* Li<sub>2</sub>LaYSe<sub>4</sub> [P2/m]: DD-PBE0 calculated band gap E<sub>g</sub> 2.6 eV
* MgZnSe<sub>2</sub> [R-3m], +1% biaxial strain in the (0001) plane: DFT (PBEsol) calculated band gap E<sub>g</sub> 0.3 eV